{"compound": "BiMnSbO6", "space_group": "P-31c, No. 163", "system": "at 300 K", "method": "r2SCAN+U", "frequency below which heat is carried (50%) [cm-1]": 65, "frequency below which heat is carried (90%) [cm-1]": 296}